Formula, Space group, System, Theory, Strain energy E_s [meV atom⁻¹], Uniaxial tensile stress (negative in compression) [GPa]
orthorhombic GeSi2, Imma, +1% uniaxial strain along [010], Tersoff (force field), 0.927, 1.436
tetragonal BaCu2S2, I4/mmm, +1.5% uniaxial strain along [110], r2SCAN, 0.759, 0.931